Computed values

When ZnMoTeO₆ (P2₁2₁2, no. 18) is calculated with r2SCAN+rVV10, the tellurium 5p occupation number per atom is 1.8, the VBM-referenced center of mass of the occupied Te 5p partial DOS is -4.21 eV, the oxygen 2p occupation number per atom is 4.9 and the VBM-referenced center of mass of the occupied O 2p partial DOS is -2.70 eV.